Q: What does GGA-PBEsol give for α-B [R-3m] (at 10 GPa)?
A: The 298.15 K entropy is 4.904 J/(mol K).
When B (phase not stated) at ambient pressure is measured, the standard entropy is 1.403 cal/(mol K) (298 K, crystalline).

Q: What does r²SCAN give for Ir9NiMn2 [No. 123]?
A: The ΔE_hull is 47 meV per atom, the atomization energy per atom is 6.40 eV per atom, the D(EF) is 0.90 per eV per atom, the unrenormalised electronic heat capacity coefficient is 25.4 mJ/(mol K²), the volumetric mass density is 19.06 g/cm3 and the E_form (SOC) is -0.141 eV per atom.